DFT results

1. ZnPbP8 (zinc lead phosphide) (space group P4/nmm), temperature: 600, doping: 19: r²SCAN with spin-orbit coupling transport effective mass at an electron density of 10¹⁹ cm⁻³ and 600 K 0.16 m_0, (S²σ)_max for electron doping (CRTA, τ = 10 fs, T = 600 K) 7.3 μW/(cm K²), best-axis power factor S²σ at optimal electron doping at 600 K for a relaxation time of 10 fs 10.3 μW/(cm K²), hole inertial (conductivity) effective mass at 600 K for p = 10¹⁹ cm⁻³ 0.42 m_0, p-type power factor maximised over carrier concentration at 600 K for a 10 fs scattering time 33.1 μW/(cm K²), (S²σ)_max for hole doping along the highest-PF axis (CRTA, τ = 10 fs, T = 600 K) 49.5 μW/(cm K²)